First-principles data

r²SCANh run on orthorhombic perovskite BTO finished: magnetic moment = 0.0 μB/atom